F₈MgMn₂Pb (space group Cmmm) by r2SCAN+U => electron DOS effective mass 1.6 m₀, effective DOS N_c (T = 300 K) 5e+19 cm⁻³, energy offset of the next same-spin conduction band 1.42 eV, hole mass 6.5 m₀, density-of-states mass m_d* for holes 14 m₀, effective density of states in the valence band at 300 K 1.3e+21 cm⁻³
In₂O₉Ra₃U (space group P3̄m1) by r2SCAN => electron DOS effective mass 27 m₀, effective DOS N_c (T = 300 K) 3.6e+21 cm⁻³, energy separation between the two lowest conduction bands 0.79 eV, hole mass 2.6 m₀, density-of-states mass m_d* for holes 5.1 m₀, effective density of states in the valence band at 300 K 2.9e+20 cm⁻³
CdCl₈In₂U (space group P2/m) by r2SCAN+U => electron DOS effective mass 13 m₀, effective DOS N_c (T = 300 K) 1.2e+21 cm⁻³, energy offset of the next same-spin conduction band 0.37 eV, energy separation to the opposite-spin conduction band minimum 1.07 eV, hole mass 1.5 m₀, density-of-states mass m_d* for holes 1.1 m₀
copper(I) iodide (CuI) (space group P3m1) by r2SCAN+rVV10 => electron DOS effective mass 0.25 m₀, effective DOS N_c (T = 300 K) 3.1e+18 cm⁻³, energy separation between the two lowest conduction bands 0.68 eV, hole mass 2.4 m₀, density-of-states mass m_d* for holes 3.5 m₀, effective density of states in the valence band at 300 K 1.7e+20 cm⁻³ [measured: CuI (F-43m): hole mass 1.4 m_e (from emission band temperature shift, exciton-electron collision emission)]
Se₅Sn₄Sr (space group Immm) by r2SCAN+rVV10 => electron DOS effective mass 0.41 m₀, effective DOS N_c (T = 300 K) 6.6e+18 cm⁻³, energy separation between the two lowest conduction bands 0.12 eV, hole mass 0.12 m₀, density-of-states mass m_d* for holes 0.21 m₀, effective density of states in the valence band at 300 K 2.4e+18 cm⁻³
FeTiF6 (space group Immm) by r2SCAN+U => electron DOS effective mass 20 m₀, effective DOS N_c (T = 300 K) 2.2e+21 cm⁻³, energy offset of the next same-spin conduction band 0.00 eV, hole mass 14 m₀, density-of-states mass m_d* for holes 12 m₀, effective density of states in the valence band at 300 K 1.1e+21 cm⁻³
ordered MgSe₀.₇₅S₀.₂₅ (space group Pmn2₁) by r2SCAN+rVV10 => electron DOS effective mass 0.23 m₀, effective DOS N_c (T = 300 K) 2.8e+18 cm⁻³, energy separation between the two lowest conduction bands 1.16 eV, hole mass 1.5 m₀, density-of-states mass m_d* for holes 2.1 m₀, effective density of states in the valence band at 300 K 7.4e+19 cm⁻³
CdCsCuO₂ (space group P2/c) by r2SCAN => electron DOS effective mass 0.95 m₀, effective DOS N_c (T = 300 K) 2.3e+19 cm⁻³, energy separation between the two lowest conduction bands 1.01 eV, hole mass 2.6 m₀, density-of-states mass m_d* for holes 3.1 m₀, effective density of states in the valence band at 300 K 1.4e+20 cm⁻³
C₂₁H₃₆O₈ (space group P1) by r2SCAN+rVV10 => electron DOS effective mass 9.6 m₀, effective DOS N_c (T = 300 K) 7.5e+20 cm⁻³, energy separation between the two lowest conduction bands 0.16 eV, density-of-states mass m_d* for holes 18 m₀, effective density of states in the valence band at 300 K 1.9e+21 cm⁻³, ΔE(VB1–VB2) 0.41 eV
AlGeSe₃ (space group P3̄1m) by r2SCAN+rVV10 => electron DOS effective mass 0.19 m₀, effective DOS N_c (T = 300 K) 2e+18 cm⁻³, energy separation between the two lowest conduction bands 0.67 eV, hole mass 1.0 m₀, density-of-states mass m_d* for holes 4.5 m₀, effective density of states in the valence band at 300 K 2.4e+20 cm⁻³
BrCl₂INb (space group Immm) by r2SCAN+rVV10 => electron DOS effective mass 3.0 m₀, effective DOS N_c (T = 300 K) 1.3e+20 cm⁻³, energy separation between the two lowest conduction bands 0.22 eV, hole mass 15 m₀, density-of-states mass m_d* for holes 19 m₀, effective density of states in the valence band at 300 K 2e+21 cm⁻³
Ca3MgBr6Cl2 (space group C2/m) by r2SCAN+rVV10 => electron DOS effective mass 0.53 m₀, effective DOS N_c (T = 300 K) 9.7e+18 cm⁻³, energy separation between the two lowest conduction bands 0.40 eV, hole mass 2.3 m₀, density-of-states mass m_d* for holes 3.0 m₀, effective density of states in the valence band at 300 K 1.3e+20 cm⁻³
nickel trifluoride (NiF₃) (space group C2) by r2SCAN+U => electron DOS effective mass 2.8 m₀, effective DOS N_c (T = 300 K) 1.2e+20 cm⁻³, energy offset of the next same-spin conduction band 0.42 eV, energy separation to the opposite-spin conduction band minimum 2.08 eV, hole mass 2.6 m₀, density-of-states mass m_d* for holes 2.3 m₀
K₃NaPa₂Se₆ (space group C2/m) by r2SCAN+rVV10 => electron DOS effective mass 8.7 m₀, effective DOS N_c (T = 300 K) 6.4e+20 cm⁻³, energy offset of the next same-spin conduction band 0.04 eV, density-of-states mass m_d* for holes 21 m₀, effective density of states in the valence band at 300 K 2.4e+21 cm⁻³, energy offset ΔE to the next same-spin valence band 0.05 eV
CuF₆Tl₂Zn (space group I4/mmm) by r2SCAN => electron DOS effective mass 19 m₀, effective DOS N_c (T = 300 K) 2.1e+21 cm⁻³, energy offset of the next same-spin conduction band 2.55 eV, hole mass 2.9 m₀, density-of-states mass m_d* for holes 3.2 m₀, effective density of states in the valence band at 300 K 1.5e+20 cm⁻³
C₁₄H₁₀S₅ (space group P1̄) by r2SCAN+rVV10 => electron DOS effective mass 3.4 m₀, effective DOS N_c (T = 300 K) 1.6e+20 cm⁻³, energy separation between the two lowest conduction bands 0.00 eV, hole mass 2.2 m₀, density-of-states mass m_d* for holes 2.5 m₀, effective density of states in the valence band at 300 K 9.7e+19 cm⁻³